Calculated properties

Crystal & Symmetry & System & Method & Remark & Result \\
\hline
CaZnGa₂ & Cmcm & - & DFT-r2SCAN & - & field gradient Vzz (Ca) 0.49 ×10²¹ V/m²; field gradient's asymmetry (Ca) 0.80; quadrupole coupling size (Ca) 0.482 MHz; highest NQR line (Ca) 0.096 MHz; field gradient Vzz (Zn) -0.77 ×10²¹ V/m²; field gradient's asymmetry (Zn) 0.33 \\
CeVO₄F & C2/m & - & DFT-r2SCAN & - & volume 15.5 Å³ per atom \\
NbCo₃ & R3̄m & - & DFT-r2SCAN & - & plasma frequency 3.03 eV; rms Fermi velocity 2.48 ×10⁵ m/s; resistivity times mean free path 17.1 ×10⁻¹⁶ Ω m²; lowest plasma frequency 2.78 eV; highest plasma frequency 3.14 eV; resistivity times mean free path along best axis 16.6 ×10⁻¹⁶ Ω m² \\
zinc-blende ZnTe (110)/tetragonal ZnF₂ (110) & - & - & r²SCAN+rVV10 & - & work of separation 0.31 J/m²; shortest distance across 2.13 Å; interface dipole -0.40 eV \\
Ag2CdSnBr6 & R3 & - & r²SCAN+rVV10 & - & energy above hull 42 meV/atom; cohesive energy 2.70 eV/atom; density 5.35 g/cm³; formation energy with spin-orbit coupling -0.689 eV/atom \\
MgCdSe2 & P3m1 & In on Cd's site, in the growth that favours it most & r²SCAN+rVV10 with HSE06 band edges & further charges may be stable & formation energy with Fermi level in mid gap -0.25 eV \\
CaNi₂Sn₂ & C2/m & - & DFT-r2SCAN & - & bulk modulus 76 GPa \\
SrTiO₃ & P2₁/m & at 300 kelvin & DFT-r2SCAN & - & median speed (heat carriers along the best direction) 2.8 km/s; median lifetime (heat carriers along the best direction) 4.7 ps \\
Ag₆Au₅Bi & Cmmm & - & DFT-r2SCAN & - & mean interband ε2 from 800 to 2500 nm 61 \\
C₁₃H₁₉NO₇ & P2₁ & - & DFT-HSE06 & - & calculated band gap 4.65 eV \\
Fe₂P₂O₇(010) surface & C2/m & 4.0 Å thick layer & DFT-r2SCAN & - & surface ionization energy 4.73 eV \\
CoSc₂IO₈ & Cmmm & - & DFT-r2SCAN & - & nearest neighbours (Co–O) 1.86 Å; nearest neighbours (I–O) 1.87 Å; nearest neighbours (Sc–O) 2.04 Å \\
Nb₃I₇Cl & P3m1 & - & DFT-HSE06 & - & sizes of the largest moments within atomic spheres (Nb) 0.17 μB \\
Co3Fe4(PO4)6 & P-1 & - & r²SCAN+U and HSE06 & - & highest polar longitudinal frequency 1246 cm-1 \\
FeRhNi₂ & I4/mmm & - & DFT-PBEsol & - & density of states within about 0.2 eV of the Fermi level 0.923 states/eV per atom; mean Fermi velocity 2.501 10⁵ m/s; spin polarisation near the Fermi level -38.61 %; shear modulus (Hill average) 102.7 GPa; Young's modulus (Hill average) 267.9 GPa; elastic constant C11 301.1 GPa \\
C₁₂H₁₄Cl₂N₂OSZn & P1̄ & - & r²SCAN+rVV10 & - & electron mass (at 3° from a) 12 m_e; electron mass (at 12° from [011]) 17 m_e; electron mass (at 15° from [01−1]) 23 m_e \\
CaFe2O4-type CaGa₂O₄ & - & holes & r²SCAN+SOC & - & highest power factor over relaxation time (300 K) 16 ×10¹⁰ W/(m K² s); highest power factor over relaxation time (600 K) 22 ×10¹⁰ W/(m K² s) \\
BaMgSi & Pnma & - & HSE06+SOC & - & undoped Seebeck coefficient (c, 300 K) 382 μV/K; undoped Seebeck coefficient (c, 600 K) 201 μV/K; undoped Seebeck coefficient (c, 900 K) 119 μV/K \\
hexagonal Hf (101̄0) on top of antifluorite Na₂Te (110), fit 3 & - & - & r²SCAN+rVV10 with HSE06 band edges & this method failed a lab check: a barrier's change between two metals on one substrate & electron barrier 0.684 eV; hole barrier 2.04 eV \\
Ti3C2N & Immm & - & DFT-PBEsol & - & formation energy -1.30 eV per atom \\
Sr2Bi & I4/mmm & electrons & r²SCAN+SOC & The undoped crystal's own electrons and holes change the coefficient by 10 μV/K or more up to 10²⁰ per cm³ at 300 K, up to 10²¹ at 600 K and up to 10²¹ at 900 K, and the second set's often at heavier doping and lower temperature too. Those values, of which some even have their sign reversed, hang on the overlap, and on giving electrons and holes the same relaxation time. r2SCAN can close a real gap. HSE06 gives these bands no gap & highest power factor over relaxation time (600 K) 5.2 ×10¹⁰ W/(m K² s); highest power factor over relaxation time (900 K) 11 ×10¹⁰ W/(m K² s) \\
Ba₂CaWN₄ & Pmmn & - & DFT-HSE06 & - & calculated band gap 2.33 eV \\
monolayer phosphorene on TaS2 & - & - & r²SCAN+rVV10 with HSE06 band edges & this method failed a lab check: a barrier's change between two contacts, against spectra & electron barrier 1.36 eV; hole barrier 0.160 eV \\
CsBrF₂ & Pnnm & +1.5% biaxial strain parallel to (010) & GW (G0W0 from HSE06) & - & calculated smallest direct gap 8.228 eV \\